Simulation summary

Task: estimate the r2SCAN, from the optical spectrum result for Zr6N5 (space group C2/m).
Answer: Drude plasma energy ħω_p 3.89 eV

Q: What does r2SCAN, from the optical spectrum give for Sr2PtAs2 (space group C2/m)?
A: The Drude plasma energy ħω_p is 2.59 eV.